Computed values

Calculations on Mg₂Ag₃Ga (space group Cmmm) with r2SCAN meta-GGA yield a cell volume (Z = 4) of 419.5 Å³ and a volume per atom of 17.48 Å³. Calculations on Zn₂Ta₂O₇ (space group C2/m) with r2SCAN meta-GGA yield a cell volume of 295.7 Å³ and a number of formula units Z of 2. With r²SCAN+rVV10, we obtain for Ag₂In₂Sb (space group P-3m1) a cell volume (Z = 1) of 119.2 Å³. With DFT (PBEsol), we obtain for CaTiIrIn (space group F-43m) a cell volume (Z = 4) of 284.9 Å³.